Computed values

compound; symmetry; method; result
HfNb; #74; r²SCAN; "cell volume 160.6 Å³; number of atoms in the cell 8"
RbAu4Al6; #187; r²SCAN; "unit-cell volume 205.1 Å³; number of formula units Z 1"
hcp gold; #194; PET-OMat-S (machine-learned potential); volume of the conventional unit cell (2 atoms) 35.95 Å³
Cd5Hg3S8; #156; Stillinger-Weber (force field); "cell volume V 399.2 Å³; number of formula units Z 1"
post-perovskite diiron trioxide; -; PET-OMat-S (machine-learned potential); "unit cell volume 198.4 Å³; number of atoms in the cell 20"
VIrSi; F-43m; r²SCAN; "conventional cell volume 186.4 Å³; number of formula units Z 4"
Ba3SrNi2H8; #38; HSE06; "unit-cell volume (28 atoms) 459.9 Å³; volume per atom 16.42 Å³"
SrCaTi2SnO8; #8; HSE06; "volume of the unit cell (26 atoms) 347.4 Å³; volume per atom 13.36 Å³"
NbTa2W3; #38; GGA-PBEsol; "volume of the unit cell 197.9 Å³; number of formula units Z 2; volume per atom 16.49 Å³"
Sr2AgGa3; #187; GGA-PBEsol; "unit cell volume (6 atoms) 149.6 Å³; volume per atom 24.93 Å³"
BaSrIn2; R3m; HSEsol; "conventional cell volume (hexagonal axes) 452.2 Å³; number of formula units Z 3"
KNa2YCl6; #146; r²SCAN; "unit-cell volume (hexagonal axes) 837.8 Å³; number of atoms in the cell 30"
GaSbSe2Te; #156; HSE06+D3(BJ); "volume of the unit cell 121.6 Å³; number of formula units Z 1; volume per atom 24.32 Å³"
Zn3Pt2Ga4; #12; GGA-PBEsol; "unit cell volume 282.4 Å³; number of atoms in the cell 18; volume per atom 15.69 Å³"
CeCuGe; #194; r²SCAN; volume of the conventional unit cell (6 atoms) 127.1 Å³
TlScS2; #194; r2SCAN+rVV10; "volume of the conventional unit cell (8 atoms) 182.4 Å³; volume per atom 22.80 Å³"